DFT results

* LiSrTiH6 (F-43m): PET-OMat-S (machine-learned potential) unit-cell volume 455.2 Å³, number of formula units Z 4, volume per atom 12.64 Å³
* Ni5Pt3 (P4/mmm, #123): BEEF-vdW unit-cell volume 104.2 Å³, number of formula units Z 1
* Zn2SnSiO6 (R3): MACE-MPA-0 (machine-learned potential) unit-cell volume (hexagonal axes) 305.8 Å³, number of formula units Z 3
* NbAgLi2S4 (P-42m, #111): GGA-PBE unit-cell volume 225.0 Å³, number of formula units Z 1
* Sr24TaV15O64 (R3m): r²SCAN unit-cell volume (hexagonal axes) 4418 Å³, number of formula units Z 3
* cubic yttrium oxyfluoride (F-43m, #216): SevenNet-l3i5 (machine-learned potential) unit-cell volume 161.0 Å³, number of atoms in the cell 12, volume per atom 13.42 Å³
* Ni2Pt (P2/m): r²SCAN unit-cell volume 74.76 Å³, number of atoms in the cell 6
* antimony pentoxide (C2/c, #15): LAK unit-cell volume 330.4 Å³, number of formula units Z 4
* iron(II) oxide (C2/c, #15): HSE unit-cell volume 81.52 Å³, number of formula units Z 4
* In2CaO2 (Cm, #8): r²SCAN unit-cell volume (40 atoms) 698.4 Å³
* Zr3PtAl3Si2 (P-62m): optB86b-vdW unit-cell volume (9 atoms) 153.1 Å³, volume per atom 17.01 Å³
* MoCr7Sr8O32 (P1, #1): r²SCAN unit-cell volume 695.0 Å³, number of formula units Z 1, volume per atom 14.48 Å³
* AgNb3 (Cmmm, #65): r²SCAN unit-cell volume (Z = 2) 142.0 Å³
* Pt3Sr2 (R-3m, #166): r²SCAN unit-cell volume (hexagonal axes, Z = 3) 349.1 Å³
* Al3Nb4C6 (P63/mmc, #194): GGA-PBEsol unit-cell volume (26 atoms) 287.3 Å³
* NaNbO2F2 (Pc): r2SCAN+rVV10 unit-cell volume 156.0 Å³, number of atoms in the cell 12
* ZnMg3O4 (P3m1, #156): GGA-PBE unit-cell volume 97.97 Å³, number of formula units Z 1
* In8La3Ca (R3m, #160): MACE-MPA-0 (machine-learned potential) unit-cell volume (hexagonal axes, Z = 3) 994.1 Å³
* V2NbTaO10 (P1, #1): GGA-PBEsol unit-cell volume 180.8 Å³, number of atoms in the cell 14
* Sc4Ca6Li2O11 (Pmmm, #47): r²SCAN unit-cell volume 293.0 Å³, number of formula units Z 1, volume per atom 12.74 Å³
* BiSnAu3Sb (Cmcm, #63): HSE unit-cell volume 579.2 Å³, number of formula units Z 4
* ZrTe3 (P21/m): r2SCAN+D3(BJ) unit-cell volume (8 atoms) 234.5 Å³, volume per atom 29.31 Å³
* ScYO2 (R-3m, #166): GGA-PBEsol unit-cell volume (hexagonal axes) 196.2 Å³, number of atoms in the cell 12
* Pd7CdBrF15 (P1, #1): r2SCAN0 unit-cell volume (24 atoms) 318.2 Å³, volume per atom 13.26 Å³
* HgInLaTe3 (Cmcm, #63): r²SCAN unit-cell volume (24 atoms) 838.2 Å³, volume per atom 34.92 Å³
* silver sulfide (Cmcm, #63): RPBE unit-cell volume 275.9 Å³, number of atoms in the cell 12, volume per atom 23.00 Å³
* hexagonal diamond tin (P63/mmc, #194): GGA-PBE unit-cell volume (4 atoms) 147.2 Å³
* NaCl-type hafnium carbide: GGA-PBE unit-cell volume (8 atoms) 100.3 Å³
* Ni3Zr3Sb4 (I-43d, #220): r2SCAN+rVV10 unit-cell volume 744.0 Å³, number of atoms in the cell 40, volume per atom 18.60 Å³
* YbSbO3 (R-3, #148): r²SCAN unit-cell volume (hexagonal axes, 30 atoms) 452.7 Å³
* Au2TiSc (P4/mmm, #123): PET-OMat-S (machine-learned potential) unit-cell volume 74.37 Å³, number of atoms in the cell 4
* Ga2In2P3As (R3m, #160): PET-OMat-S (machine-learned potential) unit-cell volume (hexagonal axes, 24 atoms) 584.5 Å³, volume per atom 24.35 Å³